Simulation summary

WTl₂Br₆ (I4/m, #87) by r²SCAN+U+rVV10 → energy above the convex hull 0.0 meV/atom, mass density 6.50 g cm⁻³
NaPaSe2S (Cmcm) by r²SCAN+rVV10 → energy above the convex hull 42 meV/atom, E_coh per atom 4.85 eV/atom, mass density 5.65 g cm⁻³, ΔE_f with SOC -1.569 eV/atom
AcHSe (P6₃/mmc, #194) by r2SCAN → energy above the convex hull 0.0 meV/atom, E_coh per atom 4.56 eV/atom, mass density 7.68 g cm⁻³, ΔE_f with SOC -1.758 eV/atom
LaCsI₄ (Cmc2₁, #36) by r²SCAN+rVV10 → energy above the convex hull 70 meV/atom, E_coh per atom 3.52 eV/atom, mass density 4.29 g cm⁻³, ΔE_f with SOC -1.706 eV/atom
CuDyBaTe₃ (Cmcm, #63) by r²SCAN+rVV10 (remark: 4f levels left out) → energy above the convex hull 0.0 meV/atom, mass density 6.72 g cm⁻³, ΔE_f with SOC -1.465 eV/atom
Fe3Cl8 (C2/m) by r²SCAN+U+rVV10 → energy above the convex hull 53 meV/atom, mass density 2.70 g cm⁻³
Ba6RhN2Cl3 (C2/m) by r²SCAN+rVV10 → energy above the convex hull 0.0 meV/atom, E_coh per atom 4.26 eV/atom, mass density 5.09 g cm⁻³
NaRa₄CuO₁₀C₂ (I-42m, #121) by r2SCAN → energy above the convex hull 0.0 meV/atom, E_coh per atom 5.25 eV/atom, mass density 6.99 g cm⁻³, ΔE_f with SOC -2.218 eV/atom
PuAgKBr₅ (C2/c, #15) by r²SCAN+rVV10 → energy above the convex hull 72 meV/atom, E_coh per atom 3.43 eV/atom, mass density 4.79 g cm⁻³, ΔE_f with SOC -1.510 eV/atom
Tl₅RbCl₆ (C2/m, #12) by r²SCAN+rVV10 → energy above the convex hull 33 meV/atom, E_coh per atom 3.06 eV/atom, mass density 5.60 g cm⁻³, ΔE_f with SOC -1.285 eV/atom
Mo3N2Cl11 (Pca21) by r²SCAN+U+rVV10 → energy above the convex hull 281 meV/atom, mass density 2.82 g cm⁻³
Bi2SbS4I (C2/m) by r²SCAN+rVV10 → energy above the convex hull 47 meV/atom, E_coh per atom 3.09 eV/atom, mass density 6.24 g cm⁻³, ΔE_f with SOC -0.303 eV/atom